Calculated properties

[r2SCAN] Na2Al2O(BO3)2 (C2, No. 5): magnetic moment per formula unit = 0.00 μB
[r2SCAN] K2CdPdF6 (P4/mmm, No. 123): net magnetic moment = 0.00 μB/formula unit